DFT results

Within DFT-PBEsol, RhRu (space group P3̄m1) is found to have a density ρ of 12.61 g cm⁻³, a nearest-neighbor distance averaged over all atoms of 2.612 angstrom, a cell length a of 2.692 angstrom, a lattice constant c of 8.558 angstrom and a mean Rh-site bond distance (CN = 12) of 2.685 angstrom. Within DFT-r2SCAN, ErSc3O6 (space group Ibca) is found to have an E_form of -3.9 eV per atom.